When Mg2Rh3Sn2 (R3m) is calculated with r2SCAN, the DOS at E_F is 0.54 per eV per atom.
We ran r2SCAN on RbNiPu2S4 (Cmcm) and found that its DOS at E_F is 0.34 per eV per atom.
When Zr4SbAs2P (P-6m2) is calculated with r2SCAN, the DOS at E_F is 0.28 per eV per atom.
When In6GaBi2 (C2/m) is calculated with r2SCAN+rVV10, the DOS at E_F is 0.44 per eV per atom.
When Pd8Au2Te (C2/m) is calculated with r2SCAN, the DOS at E_F is 0.53 per eV per atom.
We ran r2SCAN on Am6ReO12 (R-3) and found that its DOS at E_F is 0.42 per eV per atom.
We ran r2SCAN on TaCoRu (P63/mmc) and found that its DOS at E_F is 0.61 per eV per atom.
We ran r2SCAN on Sc2Pd4GaAl (P4/mmm) and found that its DOS at E_F is 0.47 per eV per atom.